Calculated properties

Ba2SrBiO6 [P21/c] | DFT-r2SCAN | elastic modulus c44: 34.8 GPa | elastic modulus c55: 32.1 GPa | elastic modulus c66: 46.4 GPa | elastic modulus c15: -3.9 GPa | elastic modulus c25: 9.4 GPa | elastic modulus c35: -8.1 GPa
La2FeN3 [Immm] | DFT-r2SCAN | elastic modulus c11: 235 GPa | elastic modulus c12: 103 GPa | elastic modulus c13: 101 GPa | elastic modulus c22: 290 GPa | elastic modulus c23: 94.0 GPa | elastic modulus c33: 288 GPa
orthorhombic ThAs2 [Pnma] | DFT-r2SCAN | elastic modulus c44: 48.7 GPa | elastic modulus c55: 60.7 GPa | elastic modulus c66: 80.5 GPa
monoclinic Ca4RhCu [C2/c] | DFT-r2SCAN | elastic modulus c46: 2.1 GPa
monoclinic Ag2Cr2GeS6 [C2/m] | DFT-r2SCAN | elastic modulus c44: 0.9 GPa | elastic modulus c55: 5.5 GPa | elastic modulus c66: 46.0 GPa | elastic modulus c15: 5.6 GPa | elastic modulus c25: 4.4 GPa | elastic modulus c35: 25.9 GPa
orthorhombic Ca6Zn2Al [Immm] | DFT-r2SCAN | elastic modulus c44: 18.2 GPa | elastic modulus c55: 12.4 GPa | elastic modulus c66: 19.5 GPa
LaZn2 [P6/mmm] | DFT-r2SCAN | elastic modulus c11: 117 GPa | elastic modulus c12: 42.0 GPa | elastic modulus c13: 41.7 GPa | elastic modulus c33: 46.1 GPa | elastic modulus c44: 9.2 GPa
monoclinic La6CN2 [C2/m] | r2SCAN+rVV10 | elastic modulus c11: 57.2 GPa | elastic modulus c12: 27.4 GPa | elastic modulus c13: 47.5 GPa | elastic modulus c22: 98.5 GPa | elastic modulus c23: 21.7 GPa | elastic modulus c33: 56.6 GPa
monoclinic Sr2Cr2O7 [C2/m] | r2SCAN+U | elastic modulus c11: 139 GPa | elastic modulus c12: 47.2 GPa | elastic modulus c13: 55.5 GPa | elastic modulus c22: 83.2 GPa | elastic modulus c23: 55.0 GPa | elastic modulus c33: 84.3 GPa
tetragonal YSc3Mg2 [P4/mmm] | DFT-r2SCAN | elastic modulus c11: 74.5 GPa | elastic modulus c12: 30.8 GPa | elastic modulus c13: 43.4 GPa | elastic modulus c33: 55.4 GPa | elastic modulus c44: 52.6 GPa | elastic modulus c66: 41.5 GPa
triclinic Ag2Mo2O7 | DFT-r2SCAN | elastic modulus c45: 4.4 GPa | elastic modulus c46: 1.7 GPa | elastic modulus c56: 1.6 GPa
trigonal BaAl(PO4)2 [P-3m1] | DFT-r2SCAN | elastic modulus c11: 208 GPa | elastic modulus c12: 89.9 GPa | elastic modulus c13: 42.2 GPa | elastic modulus c33: 85.4 GPa | elastic modulus c44: 35.8 GPa | elastic modulus c14: 3.5 GPa
monoclinic ThTi2O6 [C2/c] | DFT-r2SCAN | elastic modulus c44: 95.5 GPa | elastic modulus c55: 90.5 GPa | elastic modulus c66: 56.2 GPa | elastic modulus c15: -38.6 GPa | elastic modulus c25: -13.6 GPa | elastic modulus c35: -42.9 GPa
MgMnAu4 [P4/mmm] | DFT-r2SCAN | elastic modulus c11: 121 GPa | elastic modulus c12: 115 GPa | elastic modulus c13: 104 GPa | elastic modulus c33: 192 GPa | elastic modulus c44: 49.4 GPa | elastic modulus c66: 67.1 GPa
monoclinic CeCuS2 [P21/c] | DFT-r2SCAN | elastic modulus c44: 43.4 GPa | elastic modulus c55: 37.3 GPa | elastic modulus c66: 49.6 GPa | elastic modulus c15: 3.5 GPa | elastic modulus c25: -3.9 GPa | elastic modulus c35: -2.8 GPa
Al8Ta6O27F [P1] | DFT-r2SCAN | elastic modulus c44: 99.6 GPa | elastic modulus c55: 107 GPa | elastic modulus c66: 123 GPa | elastic modulus c14: 2.0 GPa | elastic modulus c15: 5.0 GPa | elastic modulus c16: 3.4 GPa
BiMg2GaO6 [R3] | DFT-r2SCAN | elastic modulus c15: -13.6 GPa
monoclinic Y5Co [C2/m] | DFT-r2SCAN | elastic modulus c44: 30.6 GPa | elastic modulus c55: 26.3 GPa | elastic modulus c66: 26.9 GPa | elastic modulus c15: 0.5 GPa | elastic modulus c25: -6.4 GPa | elastic modulus c35: 11.3 GPa
BaY4Zn5 [P4/mmm] | DFT-r2SCAN | elastic modulus c11: 82.7 GPa | elastic modulus c12: 36.3 GPa | elastic modulus c13: 39.7 GPa | elastic modulus c33: 84.6 GPa | elastic modulus c44: 34.9 GPa | elastic modulus c66: 43.3 GPa
monoclinic Mg4Cu2Zn3 [C2/m] | DFT-r2SCAN | elastic modulus c11: 91.2 GPa | elastic modulus c12: 52.4 GPa | elastic modulus c13: 40.4 GPa | elastic modulus c22: 131 GPa | elastic modulus c23: 43.3 GPa | elastic modulus c33: 103 GPa
Ca9As3N2 [P-3m1] | DFT-r2SCAN | elastic modulus c11: 101 GPa | elastic modulus c12: 29.4 GPa | elastic modulus c13: 21.9 GPa | elastic modulus c33: 106 GPa | elastic modulus c44: 28.3 GPa | elastic modulus c14: -10.0 GPa
orthorhombic Mg2CdTeSe2 [Cmc21] | r2SCAN+rVV10 | elastic modulus c11: 68.3 GPa | elastic modulus c12: 39.5 GPa | elastic modulus c13: 33.5 GPa | elastic modulus c22: 67.6 GPa | elastic modulus c23: 33.2 GPa | elastic modulus c33: 77.2 GPa
monoclinic La2BiNiO6 [P21/c] | r2SCAN+U | elastic modulus c11: 212 GPa | elastic modulus c12: 122 GPa | elastic modulus c13: 102 GPa | elastic modulus c22: 205 GPa | elastic modulus c23: 108 GPa | elastic modulus c33: 197 GPa
orthorhombic YOS [Cmce] | DFT-r2SCAN | elastic modulus c44: 92.1 GPa | elastic modulus c55: 32.8 GPa | elastic modulus c66: 32.3 GPa
cubic V3Fe3C [Fd-3m] | DFT-r2SCAN | elastic modulus c11: 358 GPa | elastic modulus c12: 111 GPa | elastic modulus c44: 103 GPa
orthorhombic V2Ru3Pt3 [Pmmm] | DFT-r2SCAN | elastic modulus c44: 227 GPa | elastic modulus c55: 235 GPa | elastic modulus c66: 217 GPa
MnRhVSe4 [P1] | DFT-r2SCAN | elastic modulus c44: 37.3 GPa | elastic modulus c55: 28.1 GPa | elastic modulus c66: 40.7 GPa | elastic modulus c14: 9.0 GPa | elastic modulus c15: -5.5 GPa | elastic modulus c16: -1.8 GPa
orthorhombic Pr3Os [Pnma] | DFT-r2SCAN | elastic modulus c44: 10.6 GPa | elastic modulus c55: 28.1 GPa | elastic modulus c66: 24.4 GPa
orthorhombic NiZrSnS3 [Cmcm] | r2SCAN+rVV10 | elastic modulus c44: 11.8 GPa | elastic modulus c55: 32.5 GPa | elastic modulus c66: 25.9 GPa
tetragonal ScTi2Co3 [P4/mmm] | DFT-r2SCAN | elastic modulus c11: 261 GPa | elastic modulus c12: 80.0 GPa | elastic modulus c13: 80.8 GPa | elastic modulus c33: 263 GPa | elastic modulus c44: 82.0 GPa | elastic modulus c66: 82.8 GPa
monoclinic BiBr3 [C2/m] | r2SCAN+rVV10 | elastic modulus c44: 5.7 GPa | elastic modulus c55: 5.5 GPa | elastic modulus c66: 5.6 GPa | elastic modulus c15: 0.1 GPa | elastic modulus c25: -0.5 GPa | elastic modulus c35: -0.4 GPa
monoclinic Sc5VN6 [C2/m] | DFT-r2SCAN | elastic modulus c11: 417 GPa | elastic modulus c12: 116 GPa | elastic modulus c13: 90.4 GPa | elastic modulus c22: 440 GPa | elastic modulus c23: 97.2 GPa | elastic modulus c33: 452 GPa